{"compound": "HfAl2", "space_group": "Cmmm", "method": "r²SCAN", "cell volume V [Å³]": 209.0, "number of atoms in the cell": 12}
{"compound": "Ta2O5", "space_group": "Pmm2", "method": "PET-OMat-S (machine-learned potential)", "cell volume V (Z = 2) [Å³]": 179.0, "volume per atom [Å³]": 12.79}
{"compound": "Ca2NiLi3Ga4", "space_group": "P-4m2", "method": "r²SCAN", "cell volume V (10 atoms) [Å³]": 187.3, "volume per atom [Å³]": 18.73}
{"compound": "AgPb27Ti2O33", "space_group": "P1", "method": "r2SCAN+rVV10", "cell volume V [Å³]": 1142, "number of formula units Z": 1}